Computed values

[DFT-r2SCAN] orthorhombic gallium(II) oxide (GaO) (Imm2, No. 44) (remark: signs depend on the cell's orientation): d31 (SHG) = -3.09 pm/V, d32 (SHG) = -2.32 pm/V, d33 (SHG) = 0.55 pm/V
[r2SCAN+rVV10] Tl2S (R-3m), no spin: volumetric mass density = 8.14 g/cc, cohesive energy = 3.00 eV/atom, Fermi-level density of states = 0.044 per eV per atom; vs experiment: Tl2S (R-3): density = 8.39 g/cm³ (298 K), cohesive energy = 2.52 eV per atom (heats of formation)
[DFT-PBEsol] tetragonal Hf2OBr5 (I4/mmm, No. 139): mean density of states in a window of roughly ±0.2 eV centred on E_F = 0.329 states/eV per atom
[DFT-r2SCAN] cubic cesium calcium plutonium oxide (Cs4CaPu3O12) (Im-3m, No. 229): saturation magnetic polarisation J_s = 0.21 T